Simulation summary

At the r²SCAN with spin–orbit coupling level, hole transport in cesium silver niobium sulfide Cs2AgNbS4 (Fddd, no. 70) shows a Seebeck coefficient α for a doping density of 1e+18/cm³ at 600 K of 756 μV/K, a Seebeck coefficient α for a doping density of 1e+19/cm³ at 600 K of 557 μV/K, a Seebeck coefficient α for a doping density of 1e+20/cm³ at 600 K of 359 μV/K and a Seebeck coefficient α for a doping density of 1e+21/cm³ at 600 K of 162 μV/K.
At the PBEsol level, intermetallic TiAu3 (Pm-3m, no. 221) shows an atomic volume of 17 Å^3/atom.
According to r2SCAN, intermetallic La14ScSn (P4/mmm, no. 123) has an electric field gradient asymmetry η at the scandium nucleus of 0.00 and an electric field gradient asymmetry η at the tin nucleus of 0.00.
At the r²SCAN with HSE06 band edges level, a scandium monovacancy in yttrium scandium oxide YSc3O6 (Ia-3, no. 206) shows a zero-phonon line for electron capture in charge state -2 of 3.66 eV, a relaxation energy for electron capture in charge state -2 of 1.19 eV, an average phonon energy ⟨ħω⟩ for electron trapping at a defect of charge -2 of 55 meV, a lower limit of the Huang-Rhys parameter for electron capture at q = -2 of 21.4, a configuration-coordinate crossing-point barrier for electron capture by the -2 charge state of 1.28 eV and a photoluminescence peak energy for radiative recombination of a conduction-band electron with the defect in charge state -2 of 2.47 eV.
At the r²SCAN shifted to the HSE06 gap level, CuIn5S8 (C2) shows a calculated E_onset − Eg of 0.08 eV, an energy at which direct absorption first reaches 10 per micrometre of 2.87 eV, an absorption coefficient at 589 nm from direct transitions of 3.2 per μm and an ideal PCE at 0.5 μm absorber thickness (direct transitions only) of 29.1 %.
At the SG4 level, MgCdHg2Se4 (I-42m) (remark: doubtful: it includes the strain energy of another functional's geometry) shows a formation energy from the elements of -0.5 eV atom⁻¹.
At the r2SCAN level, Zr3GeO8 (I-42m, no. 121) shows a shear modulus G of 64.1 GPa, a Young's modulus E of 175 GPa, a ν of 0.37, a mass density of 5.97 g/cm3, a B of 216 GPa and an AU of 2.7.
At the r2SCAN level, CdIn2GeAs4 (I-42m, no. 121) shows a lattice parameter along the a axis of 6.049 Å, a cell length c of 11.76 Å, a mass density of 5.513 g/cm3 and an avg. NN distance rNN of 2.523 Å.